{"formula": "LiCrW₂O₈", "sg": "C2/c", "case": "at 300 K", "xc": "r2SCAN+U", "κ_lat [W m-1 K-1]": 5.4, "κ_L (isotopically pure) [W m-1 K-1]": 5.5, "lattice thermal conductivity at a grain size of 100 nm [W m-1 K-1]": 3.9, "lattice thermal diffusivity α_L [mm²/s]": 1.9, "volumetric heat capacity at constant volume [MJ/(m³ K)]": 2.80, "heat-capacity-weighted mean anharmonic linewidth relative to frequency (%)": 2.2}
{"formula": "Sr3Rh2Pd2Sb4", "sg": "P-3m1", "xc": "r2SCAN+rVV10", "electronic density of states at the Fermi level N(E_F) [per eV per atom]": 0.50}